First-principles data

Hg₃BeTe₄ [P4̄3m], hole carriers | r2SCAN + SOC (remark: The undoped crystal's own electrons and holes change the coefficient by 10 μV/K or more up to 10¹⁹ per cm³ at 600 K and up to 10¹⁹ at 900 K, and the second set's often at heavier doping and lower temperature too. Those values, of which some even have their sign reversed, hang on the gap, and on giving electrons and holes the same relaxation time. r2SCAN usually makes a gap too narrow. HSE06 gives these bands a gap of 0.63 eV) | absolute Seebeck coefficient S(T = 300 K) at doping level N = 1e+18 cm⁻³ 500 uV/K | absolute Seebeck coefficient S(T = 300 K) at doping level N = 1e+19 cm⁻³ 305 uV/K | absolute Seebeck coefficient S(T = 300 K) at doping level N = 1e+20 cm⁻³ 125 uV/K | absolute Seebeck coefficient S(T = 300 K) at doping level N = 1e+21 cm⁻³ 34 uV/K
MgZn₃O₄ [Cm], mobile electrons | HSE06 + SOC | absolute Seebeck coefficient S(T = 300 K) at doping level N = 1e+18 cm⁻³ -332 uV/K | absolute Seebeck coefficient S(T = 300 K) at doping level N = 1e+19 cm⁻³ -150 uV/K | absolute Seebeck coefficient S(T = 300 K) at doping level N = 1e+20 cm⁻³ -41 uV/K
SrAgAs [P6₃/mmc], mobile electrons | r2SCAN + SOC (remark: The undoped crystal's own electrons and holes change the coefficient by 10 μV/K or more up to 10¹⁸ per cm³ at 600 K and up to 10¹⁹ at 900 K, and the second set's often at heavier doping and lower temperature too. Those values hang on the gap, and on giving electrons and holes the same relaxation time. r2SCAN usually makes a gap too narrow. HSE06 gives these bands a gap of 0.32 eV) | absolute Seebeck coefficient S(T = 300 K) at doping level N = 1e+18 cm⁻³ -107 uV/K | absolute Seebeck coefficient S(T = 300 K) at doping level N = 1e+19 cm⁻³ -43 uV/K | absolute Seebeck coefficient S(T = 300 K) at doping level N = 1e+20 cm⁻³ -71 uV/K
LiNbO3-type ZnGeO₃ [R3c], hole carriers | HSE06 + SOC | absolute Seebeck coefficient S(T = 300 K) at doping level N = 1e+18 cm⁻³ 738 uV/K | absolute Seebeck coefficient S(T = 300 K) at doping level N = 1e+19 cm⁻³ 540 uV/K | absolute Seebeck coefficient S(T = 300 K) at doping level N = 1e+20 cm⁻³ 342 uV/K | absolute Seebeck coefficient S(T = 300 K) at doping level N = 1e+21 cm⁻³ 146 uV/K
Mo₂TeSe₂S [P3m1], hole carriers | HSE06 + SOC | absolute Seebeck coefficient S(T = 300 K) at doping level N = 1e+20 cm⁻³ 18 uV/K | absolute Seebeck coefficient S(T = 300 K) at doping level N = 1e+21 cm⁻³ 26 uV/K
HfZr₂Se₆ [P3̄m1], hole carriers | r2SCAN + SOC (remark: The undoped crystal's own electrons and holes change the coefficient by 10 μV/K or more up to 10¹⁸ per cm³ at 600 K and up to 10¹⁹ at 900 K, and the second set's often at heavier doping and lower temperature too. Those values hang on the gap, and on giving electrons and holes the same relaxation time. r2SCAN usually makes a gap too narrow. HSE06 gives these bands a gap of 0.82 eV) | absolute Seebeck coefficient S(T = 300 K) at doping level N = 1e+18 cm⁻³ 484 uV/K | absolute Seebeck coefficient S(T = 300 K) at doping level N = 1e+19 cm⁻³ 290 uV/K | absolute Seebeck coefficient S(T = 300 K) at doping level N = 1e+20 cm⁻³ 126 uV/K
HoCuPb [P6₃mc], hole carriers | DFT-HSE06 | absolute Seebeck coefficient S(T = 300 K) at doping level N = 1e+18 cm⁻³ -10 uV/K | absolute Seebeck coefficient S(T = 300 K) at doping level N = 1e+19 cm⁻³ -10 uV/K | absolute Seebeck coefficient S(T = 300 K) at doping level N = 1e+20 cm⁻³ -10 uV/K | absolute Seebeck coefficient S(T = 300 K) at doping level N = 1e+21 cm⁻³ 2 uV/K
Sm₄N₂S₃ [C2/m], hole carriers | r2SCAN + SOC | absolute Seebeck coefficient S(T = 300 K) at doping level N = 1e+18 cm⁻³ 518 uV/K | absolute Seebeck coefficient S(T = 300 K) at doping level N = 1e+19 cm⁻³ 323 uV/K | absolute Seebeck coefficient S(T = 300 K) at doping level N = 1e+20 cm⁻³ 148 uV/K | absolute Seebeck coefficient S(T = 300 K) at doping level N = 1e+21 cm⁻³ 33 uV/K
Ca3P2 [C2/m], electrons | HSE06 + SOC | absolute Seebeck coefficient S(T = 300 K) at doping level N = 1e+18 cm⁻³ -640 uV/K | absolute Seebeck coefficient S(T = 300 K) at doping level N = 1e+19 cm⁻³ -442 uV/K | absolute Seebeck coefficient S(T = 300 K) at doping level N = 1e+20 cm⁻³ -253 uV/K | absolute Seebeck coefficient S(T = 300 K) at doping level N = 1e+21 cm⁻³ -94 uV/K
C₁₂H₁₂Br₂CdN₂O₂ [P1̄], hole carriers | HSE06 + SOC (remark: The holes are so heavy that they may hop rather than move in bands, which the calculation assumes) | absolute Seebeck coefficient S(T = 300 K) at doping level N = 1e+18 cm⁻³ 700 uV/K | absolute Seebeck coefficient S(T = 300 K) at doping level N = 1e+19 cm⁻³ 502 uV/K | absolute Seebeck coefficient S(T = 300 K) at doping level N = 1e+20 cm⁻³ 304 uV/K | absolute Seebeck coefficient S(T = 300 K) at doping level N = 1e+21 cm⁻³ 113 uV/K
As₄Se₃ [R3̄m], mobile electrons | r2SCAN + SOC (remark: The undoped crystal's own electrons and holes change the coefficient by 10 μV/K or more up to 10¹⁹ per cm³ at 300 K, up to 10²⁰ at 600 K and up to 10²⁰ at 900 K, and the second set's often at heavier doping and lower temperature too. Those values hang on the gap, and on giving electrons and holes the same relaxation time. r2SCAN usually makes a gap too narrow. HSE06 gives these bands a gap of 0.14 eV) | absolute Seebeck coefficient S(T = 300 K) at doping level N = 1e+18 cm⁻³ -17 uV/K | absolute Seebeck coefficient S(T = 300 K) at doping level N = 1e+19 cm⁻³ -208 uV/K | absolute Seebeck coefficient S(T = 300 K) at doping level N = 1e+20 cm⁻³ -150 uV/K | absolute Seebeck coefficient S(T = 300 K) at doping level N = 1e+21 cm⁻³ -38 uV/K
C₆H₁₀CdCl₄N₂ [P2₁/c], mobile electrons | r2SCAN + SOC | absolute Seebeck coefficient S(T = 300 K) at doping level N = 1e+18 cm⁻³ -524 uV/K | absolute Seebeck coefficient S(T = 300 K) at doping level N = 1e+19 cm⁻³ -327 uV/K | absolute Seebeck coefficient S(T = 300 K) at doping level N = 1e+20 cm⁻³ -144 uV/K
pyrite-type RuS₂, hole carriers | HSE06 + SOC | absolute Seebeck coefficient S(T = 300 K) at doping level N = 1e+18 cm⁻³ 803 uV/K | absolute Seebeck coefficient S(T = 300 K) at doping level N = 1e+19 cm⁻³ 605 uV/K | absolute Seebeck coefficient S(T = 300 K) at doping level N = 1e+20 cm⁻³ 409 uV/K | absolute Seebeck coefficient S(T = 300 K) at doping level N = 1e+21 cm⁻³ 223 uV/K
ErAgS₂ [I4₁md], hole carriers | r2SCAN + SOC | absolute Seebeck coefficient S(T = 300 K) at doping level N = 1e+18 cm⁻³ 580 uV/K | absolute Seebeck coefficient S(T = 300 K) at doping level N = 1e+19 cm⁻³ 383 uV/K | absolute Seebeck coefficient S(T = 300 K) at doping level N = 1e+20 cm⁻³ 194 uV/K | absolute Seebeck coefficient S(T = 300 K) at doping level N = 1e+21 cm⁻³ 44 uV/K
CdBeTe₂ [I4̄2d], hole carriers | HSE06 + SOC | absolute Seebeck coefficient S(T = 300 K) at doping level N = 1e+18 cm⁻³ 450 uV/K | absolute Seebeck coefficient S(T = 300 K) at doping level N = 1e+19 cm⁻³ 260 uV/K | absolute Seebeck coefficient S(T = 300 K) at doping level N = 1e+20 cm⁻³ 102 uV/K | absolute Seebeck coefficient S(T = 300 K) at doping level N = 1e+21 cm⁻³ 30 uV/K
Na3NpO4(OH)2 [Fdd2], holes | r2SCAN + SOC (remark: The undoped crystal's own electrons and holes change the coefficient by 10 μV/K or more up to 10¹⁸ per cm³ at 900 K, and the second set's often at heavier doping and lower temperature too. Those values hang on the gap, and on giving electrons and holes the same relaxation time. r2SCAN usually makes a gap too narrow. HSE06 gives these bands a gap of 3.14 eV; The holes are so heavy that they may hop rather than move in bands, which the calculation assumes) | absolute Seebeck coefficient S(T = 300 K) at doping level N = 1e+18 cm⁻³ 691 uV/K | absolute Seebeck coefficient S(T = 300 K) at doping level N = 1e+19 cm⁻³ 493 uV/K | absolute Seebeck coefficient S(T = 300 K) at doping level N = 1e+20 cm⁻³ 296 uV/K | absolute Seebeck coefficient S(T = 300 K) at doping level N = 1e+21 cm⁻³ 107 uV/K
YScO₂Te [P2₁/m], mobile electrons | HSE06 + SOC | absolute Seebeck coefficient S(T = 300 K) at doping level N = 1e+18 cm⁻³ -501 uV/K | absolute Seebeck coefficient S(T = 300 K) at doping level N = 1e+19 cm⁻³ -305 uV/K | absolute Seebeck coefficient S(T = 300 K) at doping level N = 1e+20 cm⁻³ -130 uV/K | absolute Seebeck coefficient S(T = 300 K) at doping level N = 1e+21 cm⁻³ -39 uV/K
Al2Ge2O7 [P21/c], electrons | r2SCAN + SOC | absolute Seebeck coefficient S(T = 300 K) at doping level N = 1e+18 cm⁻³ -374 uV/K | absolute Seebeck coefficient S(T = 300 K) at doping level N = 1e+19 cm⁻³ -187 uV/K | absolute Seebeck coefficient S(T = 300 K) at doping level N = 1e+20 cm⁻³ -55 uV/K
α-BeI₂ [Ibam], hole carriers | HSE06 + SOC | absolute Seebeck coefficient S(T = 300 K) at doping level N = 1e+18 cm⁻³ 477 uV/K | absolute Seebeck coefficient S(T = 300 K) at doping level N = 1e+19 cm⁻³ 285 uV/K | absolute Seebeck coefficient S(T = 300 K) at doping level N = 1e+20 cm⁻³ 133 uV/K | absolute Seebeck coefficient S(T = 300 K) at doping level N = 1e+21 cm⁻³ 66 uV/K
LiBeAs [P4/nmm], hole carriers | HSE06 + SOC | absolute Seebeck coefficient S(T = 300 K) at doping level N = 1e+18 cm⁻³ 484 uV/K | absolute Seebeck coefficient S(T = 300 K) at doping level N = 1e+19 cm⁻³ 303 uV/K | absolute Seebeck coefficient S(T = 300 K) at doping level N = 1e+20 cm⁻³ 148 uV/K | absolute Seebeck coefficient S(T = 300 K) at doping level N = 1e+21 cm⁻³ 36 uV/K
AlSiTe₃ [P3̄1m], hole carriers | r2SCAN + SOC (remark: The undoped crystal's own electrons and holes change the coefficient by 10 μV/K or more up to 10¹⁸ per cm³ at 900 K, and the second set's often at heavier doping and lower temperature too. Those values hang on the gap, and on giving electrons and holes the same relaxation time. r2SCAN usually makes a gap too narrow. HSE06 gives these bands a gap of 1.47 eV) | absolute Seebeck coefficient S(T = 300 K) at doping level N = 1e+18 cm⁻³ 434 uV/K | absolute Seebeck coefficient S(T = 300 K) at doping level N = 1e+19 cm⁻³ 248 uV/K | absolute Seebeck coefficient S(T = 300 K) at doping level N = 1e+20 cm⁻³ 136 uV/K | absolute Seebeck coefficient S(T = 300 K) at doping level N = 1e+21 cm⁻³ 85 uV/K
W7MoSe16 [P-6m2], holes | r2SCAN + SOC (remark: The undoped crystal's own electrons and holes change the coefficient by 10 μV/K or more up to 10¹⁸ per cm³ at 900 K, and the second set's often at heavier doping and lower temperature too. Those values hang on the gap, and on giving electrons and holes the same relaxation time. r2SCAN usually makes a gap too narrow. HSE06 gives these bands a gap of 1.40 eV) | absolute Seebeck coefficient S(T = 300 K) at doping level N = 1e+18 cm⁻³ 475 uV/K | absolute Seebeck coefficient S(T = 300 K) at doping level N = 1e+19 cm⁻³ 281 uV/K | absolute Seebeck coefficient S(T = 300 K) at doping level N = 1e+20 cm⁻³ 129 uV/K | absolute Seebeck coefficient S(T = 300 K) at doping level N = 1e+21 cm⁻³ 41 uV/K
AgScV₂O₇ [C2], mobile electrons | r2SCAN + SOC | absolute Seebeck coefficient S(T = 300 K) at doping level N = 1e+18 cm⁻³ -693 uV/K | absolute Seebeck coefficient S(T = 300 K) at doping level N = 1e+19 cm⁻³ -495 uV/K | absolute Seebeck coefficient S(T = 300 K) at doping level N = 1e+20 cm⁻³ -300 uV/K | absolute Seebeck coefficient S(T = 300 K) at doping level N = 1e+21 cm⁻³ -129 uV/K
K₃MnCrO₈ [R3m], hole carriers | HSE06 + SOC | absolute Seebeck coefficient S(T = 300 K) at doping level N = 1e+18 cm⁻³ 652 uV/K | absolute Seebeck coefficient S(T = 300 K) at doping level N = 1e+19 cm⁻³ 454 uV/K | absolute Seebeck coefficient S(T = 300 K) at doping level N = 1e+20 cm⁻³ 257 uV/K | absolute Seebeck coefficient S(T = 300 K) at doping level N = 1e+21 cm⁻³ 96 uV/K
(NH₄)₂NaAlF₆ [Fm3̄m], hole carriers | HSE06 + SOC (remark: The holes are so heavy that they may hop rather than move in bands, which the calculation assumes) | absolute Seebeck coefficient S(T = 300 K) at doping level N = 1e+18 cm⁻³ 841 uV/K | absolute Seebeck coefficient S(T = 300 K) at doping level N = 1e+19 cm⁻³ 642 uV/K | absolute Seebeck coefficient S(T = 300 K) at doping level N = 1e+20 cm⁻³ 444 uV/K | absolute Seebeck coefficient S(T = 300 K) at doping level N = 1e+21 cm⁻³ 246 uV/K
CaPO3F·2H2O [P-1], holes | r2SCAN + SOC (remark: The holes are so heavy that they may hop rather than move in bands, which the calculation assumes) | absolute Seebeck coefficient S(T = 300 K) at doping level N = 1e+18 cm⁻³ 758 uV/K | absolute Seebeck coefficient S(T = 300 K) at doping level N = 1e+19 cm⁻³ 559 uV/K | absolute Seebeck coefficient S(T = 300 K) at doping level N = 1e+20 cm⁻³ 361 uV/K | absolute Seebeck coefficient S(T = 300 K) at doping level N = 1e+21 cm⁻³ 159 uV/K
Cu₂HfSe₃ [C2/m], mobile electrons | r2SCAN + SOC (remark: The undoped crystal's own electrons and holes change the coefficient by 10 μV/K or more up to 10¹⁸ per cm³ at 600 K and up to 10¹⁹ at 900 K, and the second set's often at heavier doping and lower temperature too. Those values hang on the gap, and on giving electrons and holes the same relaxation time. r2SCAN usually makes a gap too narrow) | absolute Seebeck coefficient S(T = 300 K) at doping level N = 1e+18 cm⁻³ -508 uV/K | absolute Seebeck coefficient S(T = 300 K) at doping level N = 1e+19 cm⁻³ -313 uV/K | absolute Seebeck coefficient S(T = 300 K) at doping level N = 1e+20 cm⁻³ -139 uV/K | absolute Seebeck coefficient S(T = 300 K) at doping level N = 1e+21 cm⁻³ -17 uV/K
Ca(PF6)F [P-1], holes | HSE06 + SOC (remark: The holes are so heavy that they may hop rather than move in bands, which the calculation assumes) | absolute Seebeck coefficient S(T = 300 K) at doping level N = 1e+18 cm⁻³ 854 uV/K | absolute Seebeck coefficient S(T = 300 K) at doping level N = 1e+19 cm⁻³ 655 uV/K | absolute Seebeck coefficient S(T = 300 K) at doping level N = 1e+20 cm⁻³ 456 uV/K | absolute Seebeck coefficient S(T = 300 K) at doping level N = 1e+21 cm⁻³ 252 uV/K
KPO3NH3 [P21/c], electrons | HSE06 + SOC | absolute Seebeck coefficient S(T = 300 K) at doping level N = 1e+18 cm⁻³ -418 uV/K | absolute Seebeck coefficient S(T = 300 K) at doping level N = 1e+19 cm⁻³ -226 uV/K | absolute Seebeck coefficient S(T = 300 K) at doping level N = 1e+20 cm⁻³ -75 uV/K
AgIn2SbTe2 [Cmc21], holes | HSE06 + SOC | absolute Seebeck coefficient S(T = 300 K) at doping level N = 1e+18 cm⁻³ 404 uV/K | absolute Seebeck coefficient S(T = 300 K) at doping level N = 1e+19 cm⁻³ 219 uV/K | absolute Seebeck coefficient S(T = 300 K) at doping level N = 1e+20 cm⁻³ 97 uV/K | absolute Seebeck coefficient S(T = 300 K) at doping level N = 1e+21 cm⁻³ 21 uV/K
SrZnCl4 [I41/a], electrons | r2SCAN + SOC | absolute Seebeck coefficient S(T = 300 K) at doping level N = 1e+18 cm⁻³ -390 uV/K | absolute Seebeck coefficient S(T = 300 K) at doping level N = 1e+19 cm⁻³ -202 uV/K | absolute Seebeck coefficient S(T = 300 K) at doping level N = 1e+20 cm⁻³ -95 uV/K | absolute Seebeck coefficient S(T = 300 K) at doping level N = 1e+21 cm⁻³ -59 uV/K
PrNbO₄ [C2/c], hole carriers | DFT-HSE06 | absolute Seebeck coefficient S(T = 300 K) at doping level N = 1e+18 cm⁻³ 665 uV/K | absolute Seebeck coefficient S(T = 300 K) at doping level N = 1e+19 cm⁻³ 468 uV/K | absolute Seebeck coefficient S(T = 300 K) at doping level N = 1e+20 cm⁻³ 275 uV/K | absolute Seebeck coefficient S(T = 300 K) at doping level N = 1e+21 cm⁻³ 107 uV/K